Simulation summary

| Crystal | Space group | System | Method | Remark | Result |
|---|---|---|---|---|---|
| orthorhombic VInMgS4 | Imma | - | DFT-r2SCAN | - | gap slope with pressure -24.3 meV/GPa; calculated gap slope with log volume 1.87 eV; calculated least direct gap slope with log volume 1.87 eV; log moment slope with log volume 0.26; hydrostatic bulk modulus 77.1 GPa |
| trigonal ordered Mg0.5Zn0.5Te0.5Se0.5 | P3m1 | temperature: 300 | DFT-r2SCAN | - | lattice thermal conductivity in its best direction at 300 K by the Boltzmann equation in r2SCAN 14.46 W/(m K); mean lattice thermal conductivity with one isotope of each element at 300 K by the Boltzmann equation in r2SCAN 13.95 W/(m K); share of the heat-carrying phonons' scattering that is by four-phonon collisions at 300 K by the Boltzmann equation in r2SCAN 16.2 %; free path beyond which half of the heat is carried at 300 K by the Boltzmann equation in r2SCAN 109.6 nm; lattice thermal conductivity along a at 300 K by the Boltzmann equation in r2SCAN 14.46 W/(m K); lattice thermal conductivity along b at 300 K by the Boltzmann equation in r2SCAN 14.46 W/(m K) |
| tetragonal Al5IrRh4 | P4/mmm | - | DFT-r2SCAN | - | absorption of a small sphere in water (400 to 700 nm) 17 μm²/μm³; absorption of a small sphere in water (700 to 1350 nm) 7.2 μm²/μm³ |
| ordered inverse spinel TiMg2O4 | - | interstitial O, in the growth limit that most favours this defect | r2SCAN with HSE06 band edges | further charges may be stable | formation energy with Fermi level in mid gap 2.76 eV |
| trigonal ScKGeCl6 | P-31c | - | r2SCAN+rVV10 | - | energy above hull 28 meV/atom; cohesive energy 3.84 eV/atom; density 2.41 g/cm³ |
| MgPtAgIn | F-43m | - | DFT-r2SCAN | - | interband ε2 (0.5 eV) 32; interband ε2 (0.75 eV) 40; interband ε2 (1 eV) 12; interband ε2 (1.25 eV) 5.7; interband ε2 (1.5 eV) 3.5; interband ε2 (2 eV) 3.9 |
| tetragonal HfAsN | P4/nmm | - | TM | - | calculated band gap 0.00 eV |
| Hf5S8 | C2/m | - | DFT-r2SCAN | - | wavelength (dip in reflectance) 550 nm; reflectance (dip in reflectance) 14 % |
| melt-quenched amorphous Al18.2Si14.5La4.5O62.9 | - | - | a learned potential | - | density 3.076 g/cm³; number density 73.462 atoms/nm³; mean coordination of the cations 4.514 |
| triclinic ordered RbIBr0.5Cl0.5 | P-1 | (2+2) SL | DFT-r2SCAN | - | mean electronic relative permittivity 3.161; long-wavelength refractive index (mean over directions) 1.778 |
| rhombohedral InBi3Se6 | R3m | - | r2SCAN+rVV10 | - | field gradient Vzz (In) 7.98 ×10²¹ V/m²; field gradient's asymmetry (In) 0.00; quadrupole coupling size (In) 149 MHz; highest NQR line (In) 24.8 MHz |
| tetragonal SnZn2IrBa | P4/mmm | 193Ir Mössbauer parameters | DFT-r2SCAN | - | isomer shift against Ir metal (Ir) -0.05 mm/s |